{"formula": "Ag4B9Se9", "sg": "P-1", "xc": "r²SCAN shifted to the HSE06 gap", "RI (long-wavelength limit)": 2.40, "ε∞": 5.76, "refractive index at a wavelength of 589 nm": 2.64, "long-wavelength birefringence": 0.162, "birefringence (λ = 589 nm)": 0.241, "direct absorption onset at α = 1 μm⁻¹ [eV]": 2.19}
{"formula": "Cu2ZnTeO6", "sg": "C2/c", "xc": "r²SCAN shifted to the HSE06 gap", "RI (long-wavelength limit)": 2.05, "ε∞": 4.19, "refractive index at a wavelength of 589 nm": 2.16, "long-wavelength birefringence": 0.179, "birefringence (λ = 589 nm)": 0.262, "V-number": 9.7}
{"formula": "Na2Sc2RhO6", "sg": "C2/m", "xc": "r²SCAN shifted to the HSE06 gap", "RI (long-wavelength limit)": 2.11, "ε∞": 4.46, "refractive index at a wavelength of 589 nm": 2.59, "long-wavelength birefringence": 0.440, "birefringence (λ = 589 nm)": 1.671, "direct absorption onset at α = 1 μm⁻¹ [eV]": 2.00}
{"formula": "C13H19ClO3", "sg": "P21", "xc": "r²SCAN+rVV10 shifted to the HSE06 gap", "RI (long-wavelength limit)": 1.62, "ε∞": 2.61, "refractive index at a wavelength of 589 nm": 1.63, "long-wavelength birefringence": 0.071, "birefringence (λ = 589 nm)": 0.076, "V-number": 65}
{"formula": "Ca2NiRhO6", "sg": "C2/m", "xc": "r²SCAN+U shifted to the HSE06 gap", "RI (long-wavelength limit)": 3.36, "ε∞": 11.3, "refractive index at a wavelength of 589 nm": 2.87, "long-wavelength birefringence": 0.179, "birefringence (λ = 589 nm)": 0.598, "direct absorption onset at α = 1 μm⁻¹ [eV]": 1.01}
{"formula": "Sr2MgBiP", "sg": "Cmc21", "xc": "r²SCAN+rVV10 shifted to the HSE06 gap", "RI (long-wavelength limit)": 2.92, "ε∞": 8.52, "refractive index at a wavelength of 589 nm": 3.58, "long-wavelength birefringence": 0.086, "birefringence (λ = 589 nm)": 0.263, "direct absorption onset at α = 1 μm⁻¹ [eV]": 1.85}
{"formula": "KAgBr4", "sg": "C2/c", "xc": "r²SCAN+rVV10 shifted to the HSE06 gap", "RI (long-wavelength limit)": 2.73, "ε∞": 7.43, "refractive index at a wavelength of 589 nm": 2.38, "long-wavelength birefringence": 0.399, "birefringence (λ = 589 nm)": 1.762, "direct absorption onset at α = 1 μm⁻¹ [eV]": 1.41}
{"formula": "YBiBr6", "sg": "C2", "xc": "r²SCAN+rVV10 shifted to the HSE06 gap", "RI (long-wavelength limit)": 2.07, "ε∞": 4.29, "refractive index at a wavelength of 589 nm": 2.16, "long-wavelength birefringence": 0.053, "birefringence (λ = 589 nm)": 0.063, "V-number": 16}
{"formula": "Lu3BiO3", "sg": "C2/m", "xc": "r²SCAN shifted to the HSE06 gap + SOC", "RI (long-wavelength limit)": 3.13, "ε∞": 9.77, "refractive index at a wavelength of 589 nm": 3.05, "long-wavelength birefringence": 0.873, "birefringence (λ = 589 nm)": 0.582, "direct absorption onset at α = 1 μm⁻¹ [eV]": 0.97}
{"formula": "RbCaUBr6", "sg": "P-31c", "xc": "r²SCAN+U shifted to the HSE06 gap", "RI (long-wavelength limit)": 1.70, "ε∞": 2.90, "refractive index at a wavelength of 589 nm": 1.74, "long-wavelength birefringence": 0.019, "birefringence (λ = 589 nm)": 0.022, "V-number": 22}
{"formula": "TiP3O9", "sg": "Cc", "xc": "r²SCAN+U shifted to the HSE06 gap", "RI (long-wavelength limit)": 1.63, "ε∞": 2.66, "refractive index at a wavelength of 589 nm": 1.65, "long-wavelength birefringence": 0.021, "birefringence (λ = 589 nm)": 0.023, "V-number": 50}
{"formula": "CsAg3Se2", "sg": "C2/m", "xc": "r²SCAN+rVV10 shifted to the HSE06 gap", "RI (long-wavelength limit)": 2.71, "ε∞": 7.35, "refractive index at a wavelength of 589 nm": 2.95, "long-wavelength birefringence": 0.046, "birefringence (λ = 589 nm)": 0.252, "direct absorption onset at α = 1 μm⁻¹ [eV]": 1.06}
{"formula": "CsRb3Te2", "sg": "P-4m2", "xc": "r²SCAN+rVV10 shifted to the HSE06 gap", "RI (long-wavelength limit)": 1.88, "ε∞": 3.53, "refractive index at a wavelength of 589 nm": 2.00, "long-wavelength birefringence": 0.001, "birefringence (λ = 589 nm)": 0.002, "direct absorption onset at α = 1 μm⁻¹ [eV]": 2.97}
{"formula": "Zr3Pt3As4", "sg": "I-43d", "xc": "r²SCAN shifted to the HSE06 gap", "RI (long-wavelength limit)": 4.54, "ε∞": 20.6, "refractive index at a wavelength of 589 nm": 6.13, "direct absorption onset at α = 1 μm⁻¹ [eV]": 1.73, "calculated absorption onset energy minus bandgap [eV]": 0.14, "direct absorption onset at α = 10 μm⁻¹ [eV]": 1.83}
{"formula": "C17H11CoN3O4", "sg": "Pc", "xc": "r²SCAN+rVV10 shifted to the HSE06 gap", "RI (long-wavelength limit)": 1.80, "ε∞": 3.23, "refractive index at a wavelength of 589 nm": 1.85, "long-wavelength birefringence": 0.214, "birefringence (λ = 589 nm)": 0.244, "V-number": 20}
{"formula": "Ag4SCl2", "sg": "P21/m", "xc": "r²SCAN+rVV10 shifted to the HSE06 gap", "RI (long-wavelength limit)": 2.40, "ε∞": 5.75, "refractive index at a wavelength of 589 nm": 2.69, "long-wavelength birefringence": 0.227, "birefringence (λ = 589 nm)": 0.385, "direct absorption onset at α = 1 μm⁻¹ [eV]": 2.08}
{"formula": "FrCl4F", "sg": "C2/m", "xc": "r²SCAN+rVV10 shifted to the HSE06 gap", "RI (long-wavelength limit)": 1.74, "ε∞": 3.04, "refractive index at a wavelength of 589 nm": 1.80, "long-wavelength birefringence": 0.695, "birefringence (λ = 589 nm)": 0.810, "direct absorption onset at α = 1 μm⁻¹ [eV]": 3.87}
{"formula": "MgGa2Te3Se", "sg": "P1", "xc": "r²SCAN+rVV10 shifted to the HSE06 gap", "RI (long-wavelength limit)": 2.72, "ε∞": 7.42, "refractive index at a wavelength of 589 nm": 3.07, "long-wavelength birefringence": 0.060, "birefringence (λ = 589 nm)": 0.145, "direct absorption onset at α = 1 μm⁻¹ [eV]": 2.48}
{"formula": "La2GeS5", "sg": "P21/c", "xc": "r²SCAN+rVV10 shifted to the HSE06 gap", "RI (long-wavelength limit)": 2.46, "ε∞": 6.04, "refractive index at a wavelength of 589 nm": 2.61, "long-wavelength birefringence": 0.066, "birefringence (λ = 589 nm)": 0.085, "V-number": 12}
{"formula": "RbCrTeO6", "sg": "P312", "xc": "r²SCAN shifted to the HSE06 gap", "RI (long-wavelength limit)": 1.98, "ε∞": 3.94, "refractive index at a wavelength of 589 nm": 2.09, "long-wavelength birefringence": 0.156, "birefringence (λ = 589 nm)": 0.219, "direct absorption onset at α = 1 μm⁻¹ [eV]": 2.68}
{"formula": "K2LiUBr6", "sg": "Fm-3m", "xc": "r²SCAN+U shifted to the HSE06 gap", "RI (long-wavelength limit)": 1.78, "ε∞": 3.16, "refractive index at a wavelength of 589 nm": 1.84, "direct absorption onset at α = 1 μm⁻¹ [eV]": 2.90, "calculated absorption onset energy minus bandgap [eV]": 0.30, "direct absorption onset at α = 10 μm⁻¹ [eV]": 3.00}
{"formula": "Mg2GeO4", "sg": "Pnma", "xc": "r²SCAN shifted to the HSE06 gap", "RI (long-wavelength limit)": 1.71, "ε∞": 2.91, "refractive index at a wavelength of 589 nm": 1.73, "long-wavelength birefringence": 0.066, "birefringence (λ = 589 nm)": 0.069, "V-number": 55, "experiment": "refractive index = 1.763 (orthorhombic, at 589 nm, greatest principal value)"}
{"formula": "HgNiO2", "sg": "R-3m", "xc": "r²SCAN+U shifted to the HSE06 gap", "RI (long-wavelength limit)": 2.51, "ε∞": 6.28, "refractive index at a wavelength of 589 nm": 2.69, "long-wavelength birefringence": 0.417, "birefringence (λ = 589 nm)": 0.506, "direct absorption onset at α = 1 μm⁻¹ [eV]": 2.74}
{"formula": "P2Se", "sg": "P21/m", "xc": "r²SCAN+rVV10 shifted to the HSE06 gap", "RI (long-wavelength limit)": 4.22, "ε∞": 17.8, "refractive index at a wavelength of 589 nm": 3.66, "long-wavelength birefringence": 1.611, "birefringence (λ = 589 nm)": 1.090, "direct absorption onset at α = 1 μm⁻¹ [eV]": 0.92}
{"formula": "Si", "sg": "C2/m", "xc": "r²SCAN shifted to the HSE06 gap", "RI (long-wavelength limit)": 3.37, "ε∞": 11.3, "refractive index at a wavelength of 589 nm": 3.86, "long-wavelength birefringence": 0.144, "birefringence (λ = 589 nm)": 0.239, "direct absorption onset at α = 1 μm⁻¹ [eV]": 2.21, "experiment": "Si (Fd-3m): electronic permittivity = 12 (rounded value); Si (diamond, Fd-3m): refractive index = 3.44 (at 2500 nm)"}
{"formula": "C16H16CaO5S", "sg": "Cmc21", "xc": "r²SCAN+rVV10 shifted to the HSE06 gap", "RI (long-wavelength limit)": 1.70, "ε∞": 2.90, "refractive index at a wavelength of 589 nm": 1.74, "long-wavelength birefringence": 0.063, "birefringence (λ = 589 nm)": 0.067, "V-number": 29}
{"formula": "Nb4Pt5Sn5", "sg": "I-4", "xc": "r²SCAN shifted to the HSE06 gap", "RI (long-wavelength limit)": 4.30, "ε∞": 18.5, "refractive index at a wavelength of 589 nm": 6.11, "long-wavelength birefringence": 0.005, "birefringence (λ = 589 nm)": 0.075, "direct absorption onset at α = 1 μm⁻¹ [eV]": 1.67}
{"formula": "C16H14N2O2S", "sg": "P-1", "xc": "r²SCAN+rVV10 shifted to the HSE06 gap", "RI (long-wavelength limit)": 1.83, "ε∞": 3.35, "refractive index at a wavelength of 589 nm": 1.89, "long-wavelength birefringence": 0.308, "birefringence (λ = 589 nm)": 0.357, "V-number": 17}
{"formula": "BeCr2PaO6", "sg": "P1", "xc": "r²SCAN+U shifted to the HSE06 gap", "RI (long-wavelength limit)": 2.19, "ε∞": 4.80, "refractive index at a wavelength of 589 nm": 2.28, "long-wavelength birefringence": 0.083, "birefringence (λ = 589 nm)": 0.136, "V-number": 13}
{"formula": "Ba3Sc2O5Br2", "sg": "I4/mmm", "xc": "r²SCAN+rVV10 shifted to the HSE06 gap", "RI (long-wavelength limit)": 1.97, "ε∞": 3.86, "refractive index at a wavelength of 589 nm": 2.00, "long-wavelength birefringence": 0.004, "birefringence (λ = 589 nm)": 0.005, "V-number": 38}
{"formula": "NaIBr", "sg": "C2/m", "xc": "r²SCAN+rVV10 shifted to the HSE06 gap", "RI (long-wavelength limit)": 2.05, "ε∞": 4.20, "refractive index at a wavelength of 589 nm": 2.20, "long-wavelength birefringence": 0.857, "birefringence (λ = 589 nm)": 1.138, "direct absorption onset at α = 1 μm⁻¹ [eV]": 3.19}
{"formula": "RbSbCl6", "sg": "C2/c", "xc": "r²SCAN+rVV10 shifted to the HSE06 gap", "RI (long-wavelength limit)": 1.83, "ε∞": 3.35, "refractive index at a wavelength of 589 nm": 1.88, "long-wavelength birefringence": 0.016, "birefringence (λ = 589 nm)": 0.022, "V-number": 21}